Calculated properties

## LiCo6Ge6 [P6/mmm], (10-11) surface, 7.5 Å film
HSE06 results
WF: 4.91 eV